Within r2SCAN meta-GGA, Sr3Th2NpN6 [C2/m] is found to have a volume of 17.8 Å³ per atom.
Within HSE06 hybrid DFT, 1T-VSe₂ [P-3m1, trigonal] is found to have a theoretical band-gap energy of 0.00 eV.
tetragonal LiSr₂AgO₄ [P4/mmm, tetragonal] (under uniaxial strain of -1.5% in the [001] direction) was studied in DFT (PBEsol) (remark: without LO-TO splitting), where its maximum zone-center phonon frequency (no LO-TO splitting) equals 577 cm⁻¹.
rhombohedral CsNa₂BiBr₆ [R3, rhombohedral] was studied in r2SCAN meta-GGA, where its E_form equals -1.58 eV per atom.
YAm4O9 [Imm2] was studied in HSE06 hybrid DFT, where its theoretical energy gap for one spin direction equals 5.29 eV.
Within r2SCAN+SOC, monoclinic Ba₃V₄O₁₃ [C2/c, monoclinic] is found to have a SOC-induced valence-band spin splitting of 0.00 meV, a valence-band spin-splitting coefficient α of 0.00 eV Å, a spin splitting of the conduction band of 0.00 meV and a coefficient α of the linear-in-k spin splitting in the conduction band of 0.00 eV Å.
Within SevenNet-0 (machine-learned potential), tetragonal W₃Rh₂Pt [P4/mmm, tetragonal] is found to have a lowest optical phonon frequency at Γ (imaginary shown as negative) of 16.26 cm⁻¹.
Within r2SCAN+rVV10, monoclinic Ca₂Y₃Te₆ [C2/m, monoclinic] is found to have an interband part of Im ε(ω) at a photon energy of 0.5 eV of 0.07, an interband part of Im ε(ω) at a photon energy of 0.75 eV of 0.02, an interband part of Im ε(ω) at a photon energy of 1 eV of 0.01, an interband part of Im ε(ω) at a photon energy of 1.25 eV of 0.04, an interband part of Im ε(ω) at a photon energy of 1.5 eV of 0.07 and an interband part of Im ε(ω) at a photon energy of 2 eV of 0.27.
Within r2SCAN+rVV10 with HSE06 band edges, Eu at the Sn position (Eu_{Sn}) in 4H-SnS₂ (at the allowed chemical potentials that minimize its formation energy) is found to have a formation energy for E_F in the middle of the band gap of 2.15 eV.
F vacancy in K2LiGaF6 [Fm-3m] was studied in r2SCAN with HSE06 band edges, where its luminescence band width at 300 K for capture of a hole by the defect with charge 0 equals 0.92 eV.
Within r2SCAN meta-GGA, monoclinic K₂PaIr₃O₁₂ [C2, monoclinic] is found to have a nearest-neighbour bond length d(Ir–O) of 1.89 angstrom, a nearest-neighbour bond length d(Pa–O) of 2.13 angstrom and a nearest-neighbour bond length d(K–O) of 2.84 angstrom.
Within HSE06 hybrid DFT, Ba6SrBr14 [R-3] is found to have a theoretical band-gap energy of 5.64 eV.
Within r2SCAN meta-GGA, orthorhombic Ca₂Pd₈As [Amm2, orthorhombic] is found to have a Pd 4d PDOS per atom integrated over occupied states of 9.4, a centroid of the occupied Pd 4d PDOS (E_F = 0) of -2.67 eV, an As 4s PDOS per atom integrated over occupied states of 1.6, a centroid of the occupied As 4s PDOS (E_F = 0) of -12.14 eV, an As 4p PDOS per atom integrated over occupied states of 3.6 and a centroid of the occupied As 4p PDOS (E_F = 0) of -4.39 eV.
Within a model fitted to full electron-phonon transport (PBEsol, on bands fitted to HSE06's, with spin-orbit coupling), tetragonal ZnBeTe₂ [P-4m2, tetragonal] is found to have a peak directionally averaged thermoelectric power factor for electrons, predicted by a model fit to full matrix elements of 6.5 μW/(cm K²).
orthorhombic Ca₂ZnSn [Amm2, orthorhombic] was studied in r2SCAN meta-GGA, where its E_form equals -0.52 eV per atom.
Within r2SCAN+rVV10, trigonal Nb₃Co₂Cu [P-3m1, trigonal] (under uniaxial strain of -1% in the [11-20] direction) is found to have a volume of 14.0 Å³ per atom.
Within r2SCAN+U, Li3Mg2MoO6 [C2/m] is found to have an n-type DOS effective mass of 9.4 mₑ, a conduction-band effective DOS at 300 K of 7.3e+20 per cm³, an energy difference from the first conduction band to the next with the same spin of 0.14 eV, a hole effective mass m_p* of 13 mₑ, a valence-band density-of-states effective mass of 17 mₑ and an effective valence band density of states (300 K) of 1.7e+21 per cm³.
Within r2SCAN meta-GGA, tetragonal Ta₃NbV₂C₆ [P4mm, tetragonal] is found to have an E_form of -0.64 eV per atom.
BaPd2Si2 [Cmcm] was studied in r2SCAN meta-GGA, where its elastic tensor component C44 equals 30.8 GPa, its elastic tensor component C55 equals 6.2 GPa and its elastic tensor component C66 equals 69.2 GPa.
the orthorhombic MgZn₄Se₄Te(100) surface [Imm2, orthorhombic] (8.2 Å thin film) was studied in HSE06 hybrid DFT, where its mean NN distance equals 2.455 angstrom, its slab thickness between the outermost nuclei equals 7.073 angstrom and its min. internuclear distance equals 2.406 angstrom.
Within r2SCAN meta-GGA, monoclinic VO₂F [Cc, monoclinic] is found to have a vibrational contribution to the free energy at 50 K of 73 meV per atom, a vibrational contribution to the free energy at 100 K of 72 meV per atom, a vibrational contribution to the free energy at 200 K of 63 meV per atom, a vibrational contribution to the free energy at 298 K of 48 meV per atom, a vibrational contribution to the free energy at 600 K of -35 meV per atom and a vibrational contribution to the free energy at 1000 K of -199 meV per atom.
Within r2SCAN meta-GGA, tetragonal Zr₂MnCoIr₂Al₂ [P-4m2, tetragonal] is found to have a magnitude of the spin contribution to the manganese magnetic moment in the presence of SOC of 3.79 Bohr magnetons, a magnitude of the spin contribution to the cobalt magnetic moment in the presence of SOC of 1.67 Bohr magnetons and a total spin mag. moment incl. SO coupling of 2.16 μB per formula unit.
PrCrO3 [Pnma] was studied in r2SCAN+U shifted to the HSE06 gap (remark: 4f levels left out), where its photon energy at which the direct absorption coefficient reaches 1 μm⁻¹ equals 4.67 eV, its theoretical optical absorption onset relative to E_g equals 0.27 eV, its photon energy at which the direct absorption coefficient reaches 10 μm⁻¹ equals 5.25 eV, its α_direct at λ = 589 nm equals 0.00 per μm and its η_max of an ideal 0.5 μm thick solar cell (direct transitions only) equals 0.0 %.
Within r2SCAN+rVV10, triclinic K₂ReBrCl₆ [P1, triclinic] is found to have a magnitude of the spin contribution to the rhenium magnetic moment in the presence of SOC of 1.37 Bohr magnetons and a magnitude of the spin contribution to the bromine magnetic moment in the presence of SOC of 0.26 Bohr magnetons.